Computed values

crystal & space group & theory & remark & result \\
\hline
Ta$_3$Co intermetallic & Pm$\bar{3}$n & DFT (PBE) & - & volume of the unit cell 131.2 Å³; number of atoms in the cell 8 \\
strontium manganese arsenide SrMn$_2$As$_2$ & P$\bar{3}$m1 & hybrid DFT (HSE06) & not the ground state; doubtful: it relaxed to a cell whose proportions differ from the given one's by over 8% & volume of the unit cell 123.1 Å³; number of atoms in the cell 5; volume per atom 24.61 Å³ \\
zinc yttrium silicide Zn$_2$YSi$_2$ & P4/mmm & SCAN & - & volume of the unit cell 85.51 Å³; number of atoms in the cell 5; volume per atom 17.10 Å³ \\
Cs2SeF2Cl4 & I4/mmm & DFT (r2SCAN) & - & volume of the unit cell 523.0 Å³; number of atoms in the cell 18 \\
Y$_8$PSe$_4$S$_3$ & R$\bar{3}$m & DFT (r2SCAN) & - & volume of the unit cell (hexagonal axes, Z = 3) 1094 Å³ \\
cobalt nickel silicide Co$_3$NiSi$_8$ & Pm$\bar{3}$m & DFT (PBE) & - & volume of the unit cell 155.0 Å³; number of formula units Z 1; volume per atom 12.91 Å³ \\
Bi3Sb2I5F10 & P-1 & r²SCAN+D4 & - & volume of the unit cell 906.0 Å³; number of atoms in the cell 40; volume per atom 22.65 Å³ \\
Ge & Ia$\bar{3}$ & DFT (PBE) & - & volume of the unit cell 361.5 Å³; number of atoms in the cell 16 \\
strontium aluminum telluride Sr$_2$Al$_2$Te$_5$ & P$\bar{3}$m1 & r²SCAN+D3(BJ) & - & volume of the unit cell (9 atoms) 314.6 Å³ \\
C$_8$H$_5$F & P2$_1$/c & r²SCAN+rVV10 & - & volume of the unit cell (Z = 4) 580.2 Å³ \\
NbZr2GeO8 & P-4m2 & DFT (PBE) & - & volume of the unit cell 135.2 Å³; number of formula units Z 1 \\
NaClF & I4/mmm & DFT (PBEsol) & - & volume of the unit cell 203.9 Å³; number of formula units Z 4 \\
AgAlSeS & I2$_1$2$_1$2$_1$ & r²SCANh+SOC & - & volume of the unit cell 364.5 Å³; number of atoms in the cell 16 \\
strontium manganese oxide SrMn$_3$O$_4$ & Pnma & r²SCAN+U & - & volume of the unit cell (32 atoms) 396.2 Å³ \\
GeSe$_2$ & Fdd2 & DFT (r2SCAN) & - & volume of the unit cell (72 atoms) 2202 Å³ \\
ScZr29In5CBi18 & P312 & DFT (r2SCAN) & - & volume of the unit cell (Z = 1) 1236 Å³ \\
yttrium nickel phosphide YNi$_2$P$_2$ & I4/mmm & DFT (r2SCAN) & - & volume of the unit cell 139.2 Å³; number of atoms in the cell 10 \\
manganese gallium nitride MnGaN$_2$ & I$\bar{4}$2d & DFT (r2SCAN) & - & volume of the unit cell (16 atoms) 183.8 Å³ \\
vanadium ruthenium silicide VRuSi & F$\bar{4}$3m & DFT (PBEsol) & - & volume of the unit cell (12 atoms) 181.2 Å³ \\
Ti2SnGeO8 & Cmm2 & MACE-MPA-0 (machine-learned potential) & - & volume of the unit cell 261.4 Å³; number of formula units Z 2; volume per atom 10.89 Å³ \\
pyrochlore Lu2Ti2O7 & Fd-3m & DFT (r2SCAN) & - & volume of the unit cell 1004 Å³; number of atoms in the cell 88 \\
Ca2CdO3 & Immm & SevenNet-l3i5+D3(BJ) (machine-learned potential) & - & volume of the unit cell 162.7 Å³; number of formula units Z 2 \\
Ge$_2$N$_2$O & Cc & DFT (PBEsol) & - & volume of the unit cell (20 atoms) 266.5 Å³ \\
rubidium tin indium bromide RbSnInBr$_6$ & P312 & DFT (r2SCAN) & - & volume of the unit cell (Z = 1) 352.9 Å³ \\
barium indium tungsten oxide Ba$_3$In$_2$WO$_9$ & P$\bar{3}$m1 & r²SCAN+rVV10 & - & volume of the unit cell (Z = 1) 214.5 Å³ \\
Sr$_3$CaNi$_2$W$_2$O$_{12}$ & P1 & r²SCAN+U & - & volume of the unit cell 242.6 Å³; number of formula units Z 1 \\
ordered Mg$_{0.5}$Cd$_{0.5}$S & P4/mmm & r²SCAN0 & - & volume of the unit cell (4 atoms) 75.82 Å³ \\
Ca$_2$Mg$_3$Cu$_2$Ga intermetallic & Cm & DFT (r2SCAN) & - & volume of the unit cell (16 atoms) 349.6 Å³ \\
CSi$_3$ & R3m & DFT (PBEsol) & - & volume of the unit cell (hexagonal axes) 171.4 Å³; number of formula units Z 3; volume per atom 14.28 Å³ \\
Mo$_2$Re$_2$S$_5$TeSe$_2$ & Pm & HSE06+D3(BJ) & - & volume of the unit cell 212.9 Å³; number of formula units Z 1 \\
Ni$_5$CuAl$_4$ intermetallic & P4/mmm & DFT (r2SCAN) & - & volume of the unit cell 115.5 Å³; number of atoms in the cell 10 \\
Se$_2$Br$_2$ & Aea2 & r²SCAN+rVV10 & - & volume of the unit cell 478.6 Å³; number of atoms in the cell 16 \\